First-principles data

According to r2SCAN+rVV10, P₂SbSr₄ [I4̄2d] has an unscreened Drude plasma energy of 1.65 eV, a ħω of the lowest plasmon of 12.88 eV, an opaque-surface solar absorptance α_sol of 72 %, a luminous transmittance of a 10 nm thick film of 81 %, a spectral extent of optical hyperbolicity of 0.00 eV and an average interband ε₂ between 800 and 2500 nm of 6.7.
According to r²SCAN, SrCoAl4 [Pmma] has an unscreened Drude plasma energy of 3.62 eV, a minimum unscreened plasma energy over polarizations of 3.10 eV, a ħω of the lowest plasmon of 14.13 eV, an opaque-surface solar absorptance α_sol of 47 %, a luminous transmittance of a 10 nm thick film of 20 % and a spectral extent of optical hyperbolicity of 0.00 eV.
According to r²SCAN, AlCa₂P₂Rh₅ [P4/mbm] has an unscreened Drude plasma energy of 3.36 eV, a minimum unscreened plasma energy over polarizations of 1.91 eV, a ħω of the lowest plasmon of 18.10 eV, an opaque-surface solar absorptance α_sol of 47 %, a luminous transmittance of a 10 nm thick film of 27 % and a spectral extent of optical hyperbolicity of 0.00 eV.
According to r²SCAN, PdPt₂Sr₂ [Immm] has an unscreened Drude plasma energy of 3.35 eV, a minimum unscreened plasma energy over polarizations of 2.48 eV, an opaque-surface solar absorptance α_sol of 51 %, a luminous transmittance of a 10 nm thick film of 41 %, a spectral extent of optical hyperbolicity of 0.00 eV and an average interband ε₂ between 800 and 2500 nm of 24.
According to r²SCAN, La3MgRh8 [R3m] has an unscreened Drude plasma energy of 3.47 eV, a minimum unscreened plasma energy over polarizations of 3.17 eV, a ħω of the lowest plasmon of 10.18 eV, a plasmonic figure of merit −ε′/ε″ at 633 nm of 0.32, an opaque-surface solar absorptance α_sol of 36 % and a luminous transmittance of a 10 nm thick film of 22 %.
At the r²SCAN level, AsHfTa [Pnma] shows an unscreened Drude plasma energy of 3.33 eV, a minimum unscreened plasma energy over polarizations of 3.00 eV, a ħω of the lowest plasmon of 20.62 eV, an opaque-surface solar absorptance α_sol of 45 %, a luminous transmittance of a 10 nm thick film of 20 % and a spectral extent of optical hyperbolicity of 0.00 eV.
At the r²SCAN level, PdSn₆Sr₂ [P3̄m1] shows an unscreened Drude plasma energy of 4.90 eV, a minimum unscreened plasma energy over polarizations of 3.90 eV, a ħω of the lowest plasmon of 12.58 eV, a plasmonic figure of merit −ε′/ε″ at 633 nm of 0.26, an opaque-surface solar absorptance α_sol of 34 % and a luminous transmittance of a 10 nm thick film of 22 %.
According to r²SCAN, AgCuZn₆ [P6̄m2] has an unscreened Drude plasma energy of 8.98 eV, a minimum unscreened plasma energy over polarizations of 8.90 eV, a ħω of the lowest plasmon of 12.11 eV, an opaque-surface solar absorptance α_sol of 24 %, a luminous transmittance of a 10 nm thick film of 15 % and a spectral extent of optical hyperbolicity of 0.00 eV.